Computed values

zinc-blende SiC, point defect Rh_Si by DD-RSH-CAM (remark: further charges may be stable) → E_ZPL (hole capture, initial charge 0) 1.85 eV, dFC (hole capture, initial charge state 0) 0.29 eV, mean energy of the phonons coupled to hole capture by a centre of charge 0 84 meV, HR factor S, lower limit (h⁺ capture, charge state 0) 3.4, classical activation energy for non-radiative capture of a hole by the defect with charge 0 2.13 eV, PL peak position for radiative hole capture by the 0 charge state 1.57 eV
BaMgO2 (P4/nmm), Mg vacancy by r2SCAN with HSE06 band edges → zero-phonon energy for electron capture at a centre of charge -1 2.60 eV, structural relaxation energy after a defect of charge -1 captures an electron 0.88 eV, ⟨ħω⟩ (e⁻ capture, initial q = -1) 55 meV, lower bound on the Huang–Rhys factor S for electron capture in charge state -1 16.2, classical barrier for electron capture by multiphonon emission at a center of charge -1 0.84 eV, emission maximum assuming radiative electron capture by a center of charge -1 1.72 eV
triclinic Mg1 Mo3 S4 (P-1, No. 2), point defect V_Mo, crystallographic site 2i, (x, y, z) = (0.46, 0.1, 0.77) by r2SCAN with HSE06 band edges (remark: further charges may be stable) → zero-phonon energy for electron capture at a centre of charge 0 1.06 eV, structural relaxation energy after a defect of charge 0 captures an electron 0.13 eV, ⟨ħω⟩ (e⁻ capture, initial q = 0) 27 meV, lower bound on the Huang–Rhys factor S for electron capture in charge state 0 4.8, classical barrier for electron capture by multiphonon emission at a center of charge 0 1.70 eV, emission maximum assuming radiative electron capture by a center of charge 0 0.93 eV
B-Ta2O5 (C2/c), Ta vacancy by DFT-HSE06 → zero-phonon energy for electron capture at a centre of charge -1 2.43 eV, structural relaxation energy after a defect of charge -1 captures an electron 2.49 eV
monoclinic Cd1 S3 Zn2 (Cc, No. 9), point defect V_Cd by r2SCAN with HSE06 band edges → zero-phonon energy for electron capture at a centre of charge -1 1.56 eV, structural relaxation energy after a defect of charge -1 captures an electron 0.40 eV, ⟨ħω⟩ (e⁻ capture, initial q = -1) 23 meV, lower bound on the Huang–Rhys factor S for electron capture in charge state -1 17.7, classical barrier for electron capture by multiphonon emission at a center of charge -1 0.84 eV, emission maximum assuming radiative electron capture by a center of charge -1 1.16 eV
trigonal Mg2 Se1 Te1 (P3m1, No. 156), point defect N_Se by r2SCAN+rVV10 with HSE06 band edges (remark: further charges may be stable) → zero-phonon energy for electron capture at a centre of charge 0 2.12 eV
tetragonal Ag1 Al1 Se4 Zn2 (I-42m, No. 121), point defect V_Ag by r2SCAN with HSE06 band edges (remark: further charges may be stable) → zero-phonon energy for electron capture at a centre of charge 0 1.93 eV, structural relaxation energy after a defect of charge 0 captures an electron 0.41 eV, ⟨ħω⟩ (e⁻ capture, initial q = 0) 23 meV, lower bound on the Huang–Rhys factor S for electron capture in charge state 0 17.8, classical barrier for electron capture by multiphonon emission at a center of charge 0 1.44 eV, emission maximum assuming radiative electron capture by a center of charge 0 1.53 eV
monoclinic S5 Se1 Sr6 (C2/m, No. 12), point defect Li_Sr, Wyckoff 8j, x = 0.25, y = 0.33, z = 0.75 by r2SCAN+rVV10 with HSE06 band edges → zero-phonon energy for electron capture at a centre of charge 0 2.67 eV, structural relaxation energy after a defect of charge 0 captures an electron 0.50 eV, ⟨ħω⟩ (e⁻ capture, initial q = 0) 26 meV, lower bound on the Huang–Rhys factor S for electron capture in charge state 0 19.2, classical barrier for electron capture by multiphonon emission at a center of charge 0 2.34 eV, emission maximum assuming radiative electron capture by a center of charge 0 2.17 eV
Ga5P3Se3 (Pmm2), P on Se's site, site 2h at 0.5 0.34 0.73 by r2SCAN with HSE06 band edges (remark: further charges may be stable) → zero-phonon energy for electron capture at a centre of charge 0 1.22 eV
monoclinic O2 Sb2 Se3 Sr2 (C2/m, No. 12), point defect Te_Sb by r2SCAN with HSE06 band edges (remark: further charges may be stable; By its imaginary polar vibration the perfect crystal would distort at 0 K, and these numbers are for the undistorted form) → zero-phonon energy for electron capture at a centre of charge +1 0.64 eV, structural relaxation energy after a defect of charge +1 captures an electron 0.51 eV, ⟨ħω⟩ (e⁻ capture, initial q = +1) 12 meV, lower bound on the Huang–Rhys factor S for electron capture in charge state +1 44.1, classical barrier for electron capture by multiphonon emission at a center of charge +1 0.01 eV
K3NbSe4 (Pnma), Ti on Nb's site by r2SCAN+rVV10 with HSE06 band edges (remark: further charges may be stable) → zero-phonon energy for electron capture at a centre of charge 0 1.69 eV, structural relaxation energy after a defect of charge 0 captures an electron 0.57 eV, ⟨ħω⟩ (e⁻ capture, initial q = 0) 21 meV, lower bound on the Huang–Rhys factor S for electron capture in charge state 0 27.1, classical barrier for electron capture by multiphonon emission at a center of charge 0 0.55 eV, emission maximum assuming radiative electron capture by a center of charge 0 1.12 eV
tetragonal Ba1 Dy2 O5 Pd1 (P4/mbm, No. 127), point defect N_O, 8k position, fractional coordinates 0.36, 0.86, 0.26 by r2SCAN with HSE06 band edges → zero-phonon energy for electron capture at a centre of charge 0 2.09 eV, structural relaxation energy after a defect of charge 0 captures an electron 0.68 eV, ⟨ħω⟩ (e⁻ capture, initial q = 0) 52 meV, lower bound on the Huang–Rhys factor S for electron capture in charge state 0 13.1, emission maximum assuming radiative electron capture by a center of charge 0 1.41 eV
monoclinic Cl9 In2 Ta3 (C2/m, No. 12), point defect V_Ta, Wyckoff 8j, x = 0.13, y = 0.4, z = 0.14 by r2SCAN+rVV10 with HSE06 band edges (remark: further charges may be stable) → zero-phonon energy for electron capture at a centre of charge -1 1.06 eV, structural relaxation energy after a defect of charge -1 captures an electron 0.36 eV, ⟨ħω⟩ (e⁻ capture, initial q = -1) 29 meV, lower bound on the Huang–Rhys factor S for electron capture in charge state -1 12.5, classical barrier for electron capture by multiphonon emission at a center of charge -1 0.34 eV, emission maximum assuming radiative electron capture by a center of charge -1 0.70 eV
inverse spinel Zn2SnO4 (Imma, No. 74), point defect V_Sn by r2SCAN with HSE06 band edges (remark: further charges may be stable) → zero-phonon energy for electron capture at a centre of charge -1 1.54 eV, structural relaxation energy after a defect of charge -1 captures an electron 0.34 eV, emission maximum assuming radiative electron capture by a center of charge -1 1.20 eV, free-to-bound emission linewidth at 300 K (electron capture in charge state -1) 0.31 eV
La2O2Te (I4/mmm), F on Te's site by r2SCAN with HSE06 band edges → E_ZPL (hole capture, initial charge 0) 2.29 eV, dFC (hole capture, initial charge state 0) 0.60 eV, PL peak position for radiative hole capture by the 0 charge state 1.69 eV, emission FWHM at 300 K for hole capture in charge state 0 0.44 eV
rhombohedral B2 K2 O6 Zr1 (R-3m, No. 166), point defect Zr_K by r2SCAN with HSE06 band edges → zero-phonon energy for electron capture at a centre of charge +3 2.74 eV, structural relaxation energy after a defect of charge +3 captures an electron 0.92 eV, ⟨ħω⟩ (e⁻ capture, initial q = +3) 79 meV, emission maximum assuming radiative electron capture by a center of charge +3 1.82 eV, free-to-bound emission linewidth at 300 K (electron capture in charge state +3) 0.66 eV
orthorhombic Cu1 K1 S1 (Pnma, No. 62), point defect Mn_Cu by r2SCAN+rVV10 with HSE06 band edges → zero-phonon energy for electron capture at a centre of charge +1 1.73 eV, structural relaxation energy after a defect of charge +1 captures an electron 0.30 eV, ⟨ħω⟩ (e⁻ capture, initial q = +1) 20 meV, emission maximum assuming radiative electron capture by a center of charge +1 1.43 eV
hexagonal Ba3 Mg1 O9 Sb2 (P63/mmc, No. 194), point defect Si_Sb by r2SCAN with HSE06 band edges (remark: further charges may be stable) → zero-phonon energy for electron capture at a centre of charge 0 2.94 eV, structural relaxation energy after a defect of charge 0 captures an electron 1.35 eV, ⟨ħω⟩ (e⁻ capture, initial q = 0) 62 meV, classical barrier for electron capture by multiphonon emission at a center of charge 0 0.47 eV, emission maximum assuming radiative electron capture by a center of charge 0 1.59 eV, free-to-bound emission linewidth at 300 K (electron capture in charge state 0) 0.75 eV
zircon-type HfSiO4, point defect Hf_i by DFT-HSE06 → zero-phonon energy for electron capture at a centre of charge +4 4.01 eV, ⟨ħω⟩ (e⁻ capture, initial q = +4) 55 meV, free-to-bound emission linewidth at 300 K (electron capture in charge state +4) 0.78 eV
monoclinic B1 Na1 O8 S2 (P2/c, No. 13), point defect V_Na by r2SCAN with HSE06 band edges (remark: further charges may be stable) → zero-phonon energy for electron capture at a centre of charge 0 6.03 eV, structural relaxation energy after a defect of charge 0 captures an electron 1.63 eV, ⟨ħω⟩ (e⁻ capture, initial q = 0) 98 meV, lower bound on the Huang–Rhys factor S for electron capture in charge state 0 16.6, classical barrier for electron capture by multiphonon emission at a center of charge 0 2.97 eV, emission maximum assuming radiative electron capture by a center of charge 0 4.40 eV
α-Si3N4, point defect Ta_i by r2SCAN with HSE06 band edges (remark: further charges may be stable) → zero-phonon energy for electron capture at a centre of charge +2 3.37 eV, structural relaxation energy after a defect of charge +2 captures an electron 0.53 eV, ⟨ħω⟩ (e⁻ capture, initial q = +2) 82 meV, lower bound on the Huang–Rhys factor S for electron capture in charge state +2 6.5, classical barrier for electron capture by multiphonon emission at a center of charge +2 3.82 eV, emission maximum assuming radiative electron capture by a center of charge +2 2.84 eV
rhombohedral O24 P6 Ti3 W1 (R3, No. 146), point defect N_O, site 9b, x/a = 0.18, y/b = 0.72, z/c = 0.83 by r2SCAN with HSE06 band edges → E_ZPL (hole capture, initial charge -1) 2.28 eV, dFC (hole capture, initial charge state -1) 1.14 eV, mean energy of the phonons coupled to hole capture by a centre of charge -1 78 meV, HR factor S, lower limit (h⁺ capture, charge state -1) 14.7, classical activation energy for non-radiative capture of a hole by the defect with charge -1 0.29 eV, PL peak position for radiative hole capture by the -1 charge state 1.14 eV
wurtzite AlN (P63mc), interstitial Ag by r2SCAN with HSE06 band edges → E_ZPL (hole capture, initial charge 0) 4.37 eV, dFC (hole capture, initial charge state 0) 1.37 eV, mean energy of the phonons coupled to hole capture by a centre of charge 0 61 meV, classical activation energy for non-radiative capture of a hole by the defect with charge 0 1.64 eV, PL peak position for radiative hole capture by the 0 charge state 3.00 eV, emission FWHM at 300 K for hole capture in charge state 0 0.75 eV
CaAl2O4 (P21/m), Mg on Al's site, site 2e at 0.35 0.25 0.87 by r2SCAN with HSE06 band edges (remark: further charges may be stable) → zero-phonon energy for electron capture at a centre of charge 0 5.38 eV, structural relaxation energy after a defect of charge 0 captures an electron 1.39 eV, ⟨ħω⟩ (e⁻ capture, initial q = 0) 76 meV, lower bound on the Huang–Rhys factor S for electron capture in charge state 0 18.2, classical barrier for electron capture by multiphonon emission at a center of charge 0 2.87 eV, emission maximum assuming radiative electron capture by a center of charge 0 3.99 eV